DFT results

weberite-type La3TaO7 [Cmcm]
functional: hybrid DFT (HSE06)
high-frequency dielectric constant ε∞: 4.19
refr. index: 2.05
birefringence magnitude: 0.021
normal-incidence reflectance below the band gap: 0.118
optical polarizability: 20.3 Å³ per formula unit

jeremejevite Al6(BO3)5F3
functional: DFT (r2SCAN)
high-frequency dielectric constant ε∞: 2.68
lattice contribution to the permittivity ε_latt: 3.59
refr. index: 1.64
birefringence magnitude: 0.007
normal-incidence reflectance below the band gap: 0.058
optical polarizability: 22.2 Å³ per formula unit
experimental value: refractive index 1.64 (jeremejevite, at 589 nm, birefringent, single value), size of the birefringence 0.008 (jeremejevite, at 589 nm)

CuTiO3 [P-1, #2]
functional: HSEsol
high-frequency dielectric constant ε∞: 5.25
min. optical phonon freq. (Γ point): 131 1/cm
frequency of the highest optical mode at the Γ point (LO–TO splitting included): 855 1/cm
Δn(0): 1.85
wavenumber of the lowest infrared-active vibration: 135 1/cm

Rb2CuV2O4(PO4)2 [P21/c, #14]
functional: hybrid DFT (HSE06)
high-frequency dielectric constant ε∞: 2.88
refr. index: 1.70
birefringence magnitude: 0.042
normal-incidence reflectance below the band gap: 0.067
optical polarizability: 24.8 Å³ per formula unit

Na(N2H4)2(BH4) [Cc, #9]
functional: DFT (r2SCAN)
high-frequency dielectric constant ε∞: 2.34
lattice contribution to the permittivity ε_latt: 2.38
refr. index: 1.53
birefringence magnitude: 0.018
normal-incidence reflectance below the band gap: 0.044
optical polarizability: 11.0 Å³ per formula unit

Ca4AsNSe [I4mm, #107]
functional: hybrid DFT (HSE06)
high-frequency dielectric constant ε∞: 6.19
refr. index: 2.49
birefringence magnitude: 0.086
normal-incidence reflectance below the band gap: 0.182
optical polarizability: 24.6 Å³ per formula unit

Sn3O4 [Pbam, #55]
functional: DFT (r2SCAN)
high-frequency dielectric constant ε∞: 5.30
lattice contribution to the permittivity ε_latt: 9.96
refr. index: 2.30
birefringence magnitude: 0.444
normal-incidence reflectance below the band gap: 0.156
optical polarizability: 16.3 Å³ per formula unit

Nd3Si2O8Cl [C2/c, #15]
functional: hybrid DFT (HSE06)
high-frequency dielectric constant ε∞: 3.39
refr. index: 1.84
birefringence magnitude: 0.034
normal-incidence reflectance below the band gap: 0.087
optical polarizability: 20.9 Å³ per formula unit

Cs2MnS2 [Ibam, #72]
functional: hybrid DFT (HSE06)
high-frequency dielectric constant ε∞: 3.78
refr. index: 1.94
birefringence magnitude: 0.150
normal-incidence reflectance below the band gap: 0.103
optical polarizability: 18.3 Å³ per formula unit

La2ScCrS6 [P21/c]
functional: r2SCAN and PBEsol+U
high-frequency dielectric constant ε∞: 9.59
lattice contribution to the permittivity ε_latt: 12.4
refr. index: 3.10
birefringence magnitude: 0.136
normal-incidence reflectance below the band gap: 0.262
optical polarizability: 38.3 Å³ per formula unit

NaNbO3 [R3c, #161]
functional: DFT (r2SCAN)
high-frequency dielectric constant ε∞: 4.77
lattice contribution to the permittivity ε_latt: 34.4
refr. index: 2.18
birefringence magnitude: 0.080
normal-incidence reflectance below the band gap: 0.138
optical polarizability: 7.96 Å³ per formula unit

Ba3Ag2S4 [C2/m, #12]
functional: hybrid DFT (HSE06)
high-frequency dielectric constant ε∞: 5.42
refr. index: 2.33
birefringence magnitude: 0.026
normal-incidence reflectance below the band gap: 0.159
optical polarizability: 33.5 Å³ per formula unit